| Formula | Theory | Remark | Result |
|---|---|---|---|
| Si-B-Ti-O glass (cation ratio Si:B:Ti = 76:18:6) | r2SCAN | a learned potential made the glass | static relative permittivity εr 3.781 |
| hafnium aluminum zirconium oxide glass (Hf0.55Al0.4Zr0.05O1.8) | r2SCAN | a learned potential made the glass | static relative permittivity εr 15.150 |
| Se-Te-As glass (27 at.% Te and 5 at.% As, balance Se) | r²SCAN+rVV10 | a learned potential made the glass | total static dielectric constant 23.2 |
| amorphous La38Hf26Si19Al17 oxide | r2SCAN | a learned potential made the glass | static relative permittivity εr 15.543 |
| amorphous Zr52Al24Si19Hf5 oxynitride with 36% N | r2SCAN | a learned potential made the glass | static relative permittivity εr 18.253 |
| germanium silicon bismuth oxide glass (Ge0.72Si0.15Bi0.13O1.935) | r2SCAN | a learned potential made the glass | static relative permittivity εr 5.945 |
| amorphous Hf76Al24 oxide | r2SCAN | a learned potential made the glass | static relative permittivity εr 15.8 |
| Hf21.6Al19.9O29.2N29.2 glass | r2SCAN | a learned potential made the glass | static relative permittivity εr 18.8 |
| amorphous Hf84Si10La6 oxide | r2SCAN | a learned potential made the glass | static relative permittivity εr 17.418 |
| B0.59C0.289N0.12:H glass (17 at.% H, 2.634 g/cc) | r2SCAN | a learned potential made the glass | static relative permittivity εr 13.223 |
| Si33.6Al5O34.3N27 glass | r2SCAN | a learned potential made the glass | static relative permittivity εr 6.43 |
| amorphous In53Sn47 oxide | r2SCAN | a learned potential made the glass | static relative permittivity εr 15.877 |
| amorphous Ge17Sb13As9Se61 | r2SCAN | a learned potential made the glass | static relative permittivity εr 11.477 |
| amorphous Al39Sr26Hf23Sc12 oxide | r2SCAN | a learned potential made the glass | static relative permittivity εr 12.674 |
| amorphous In71Zn29 oxide | r2SCAN | a learned potential made the glass | static relative permittivity εr 15.6 |
| silicon potassium sodium phosphorus oxide glass (Si0.5K0.3Na0.11P0.09O1.43) | r2SCAN | a learned potential made the glass | static relative permittivity εr 5.99 |
| SiN0.786 glass (2.440 g/cc) | r2SCAN | a learned potential made the glass | static relative permittivity εr 10.397 |
| Si-O glass (7 at.% O, balance Si, 2.376 g/cc) | r2SCAN | a learned potential made the glass | static relative permittivity εr 16.446 |
| S-Se-Si-Ge glass (31 at.% Se, 19 at.% Si and 14 at.% Ge, balance S) | r2SCAN | a learned potential made the glass | static relative permittivity εr 5.781 |
| La22.8Zr15.4Y3.3O35.7N22.8 glass | r2SCAN | a learned potential made the glass | static relative permittivity εr 26.222 |
| amorphous Hf56Si39Y5 oxide | r2SCAN | a learned potential made the glass | static relative permittivity εr 12.578 |
| silicon strontium oxide glass (Si0.69Sr0.31O1.69) | r2SCAN | a learned potential made the glass | static relative permittivity εr 6.853 |
| aluminum silicon zirconium oxide glass (Al0.67Si0.27Zr0.06O1.665) | r2SCAN | a learned potential made the glass | static relative permittivity εr 7.26 |
| hafnium aluminum oxide glass (Hf0.75Al0.25O1.875) | r2SCAN | a learned potential made the glass | static relative permittivity εr 15.523 |
| ITZO glass (Sn:Zn:In = 45:34:21) | r2SCAN | a learned potential made the glass | static relative permittivity εr 16.298 |
| amorphous Al41Hf35Ba24 oxide | r2SCAN | a learned potential made the glass | static relative permittivity εr 11.951 |
| TiO2-Al2O3-La2O3 glass (16.6 mol% Al2O3 and 15.9 mol% La2O3, balance TiO2) | r2SCAN | a learned potential made the glass | static relative permittivity εr 20.803 |
| Se-Sb-Ag-Ge glass (25 at.% Sb, 7 at.% Ag and 7 at.% Ge, balance Se) | r2SCAN | a learned potential made the glass | static relative permittivity εr 22.4 |
| Se-As-Sn glass (16 at.% As and 13 at.% Sn, balance Se) | r2SCAN | a learned potential made the glass | static relative permittivity εr 11.389 |
| amorphous Si85Ti15 oxide | r2SCAN | a learned potential made the glass | static relative permittivity εr 4.579 |
| Se-Si glass (11 at.% Si, balance Se) | r2SCAN | a learned potential made the glass | static relative permittivity εr 7.303 |